First-principles data

Task: estimate the r2SCAN+rVV10 with HSE06 band edges result for P63/mmc InSe(0001) on I41/amd GdVO4(100) (remark: 4f levels left out).
Answer: valence offset (film less substrate) 2.74 eV and conduction offset (film less substrate) -0.594 eV